Computed values

MgCd2HgS4 (Pm), -2.4% uniaxial strain along [001]; r²SCAN; d$_{max}$ from Mg to its first coordination shell 2.466 angstrom; average Poisson strain 0.851 %